1. Cs3Mo15Te17 [P63/m]: r2SCAN meta-GGA shear modulus 14 GPa, Young's modulus 35 GPa
2. Ta3Mo/amorphous Al2O3 stack: r2SCAN meta-GGA (remark: a learned potential made the glass) work function of the parted electrode 3.914 eV, unrelaxed work of separation 2.739 J/m²
3. monoclinic calcium gallate, Ca vacancy (V_Ca), Wyckoff 4e, fractional coordinates (-0.0, 0.21, 0.13), defect formation energy minimized over allowed chemical potentials: r2SCAN with HSE06 band edges formation energy with Fermi level at valence band top (charge +2) 2.87 eV, formation energy with Fermi level at valence band top (charge 0) 5.27 eV, formation energy with Fermi level at valence band top (charge -1) 5.81 eV, formation energy with Fermi level at valence band top (charge -2) 7.86 eV
4. Ca2Rh4ZnSb3 [No. 115]: r2SCAN meta-GGA electrons per atom (filled shells, Rh 4d) 8.6, band centre from the Fermi level (filled shells, Rh 4d) -2.59 eV, electrons per atom (filled shells, Zn 3d) 10, band centre from the Fermi level (filled shells, Zn 3d) -7.32 eV, electrons per atom (filled shells, Sb 5s) 1.6, band centre from the Fermi level (filled shells, Sb 5s) -10.32 eV
5. Co2N (dicobalt nitride) [No. 65], j: 0.44, double counting: fixed, bands: pbesol, kelvin: 600: PBEsol+DMFT at 600 K with J = 0.44 eV and a fixed double counting, paramagnetic paramagnet's gap by DMFT 0.0 eV, mass enhancement by DMFT 1.95, electronic heat capacity coefficient γ by DMFT, per formula unit 27.6 mJ/(mol K²), paramagnet's largest lasting local moment along one axis by DMFT 0.53 μB, largest instantaneous local moment along one axis by DMFT 1.47 μB
6. BaAuInSn2 [No. 107]: r2SCAN meta-GGA wavelength (dip in reflectance) 480 nm, reflectance (dip in reflectance) 53 %
7. Fe3RuRh12 [P4/mmm]: r2SCAN meta-GGA magnetisation 0.21 T, spin polarisation at Fermi level -1 %
8. Mg2In6Bi [No. 12]: r2SCAN meta-GGA plasma frequency 6.70 eV, rms Fermi velocity 9.84 ×10⁵ m/s, resistivity times mean free path 11.7 ×10⁻¹⁶ Ω m², lowest plasma frequency 5.62 eV, highest plasma frequency 7.30 eV, resistivity times mean free path along best axis 9.91 ×10⁻¹⁶ Ω m²
9. Nd3Cu3Sb4 [No. 220], elements: metals: r2SCAN+rVV10 (remark: another defect is cheaper) energy of the cheapest swap of two unlike atoms 5.57 eV
10. TaSn4S6Se4 [P3m1]: rVV10 density of states within about 0.4 eV of the Fermi level 0.225 states/eV per atom
11. LuVF6 [No. 12]: r2SCAN+U shifted to the HSE06 gap refractive index at long wavelengths 1.45, electronic permittivity 2.10, refractive index at 589 nm 1.46, birefringence at long wavelengths 0.005, birefringence at 589 nm 0.006, Abbe number 66
12. V2PdC [No. 166]: r2SCAN meta-GGA reflectance (450 nm) 57 %, reflectance (550 nm) 55 %, reflectance (633 nm) 62 %, reflectance (650 nm) 62 %
13. HfBe2 [P6/mmm]: r2SCAN meta-GGA (remark: metallic, and in good metals electrons carry most of the heat) bulk over shear modulus 1.19, longitudinal sound speed 5.79 km/s, transverse sound speed 3.65 km/s, mean sound speed 4.01 km/s, Debye temperature 507 K, minimum lattice thermal conductivity 1.3 W/(m K)
14. Au3Cu2 [C2/m]: optB88-vdW density of states within about 0.4 eV of the Fermi level 0.286 states/eV per atom
15. Fdd2 Sr3P4(110) on I-42d CdSnP2(100): r2SCAN+rVV10 with HSE06 band edges valence offset (film less substrate) 0.37 eV, conduction offset (film less substrate) 0.67 eV
16. Y3Sc2SiTe5 [No. 12]: r2SCAN meta-GGA shortest distance from Si to its first shell of neighbours 2.752 Å, longest distance from Si to its first shell of neighbours 2.999 Å